Calculated properties

With HSE12, we obtain for V4MoWNi2 (Cmmm) (remark: doubtful: the cells may be in different spin or electronic states, so their differences needn't come from the stated change) a unit cell volume of 208.7 Å³ and a number of formula units Z of 2.
With PBEsol, we obtain for Ba₆NiCu (P3̄1c) a cell volume (16 atoms) of 733.9 Å³.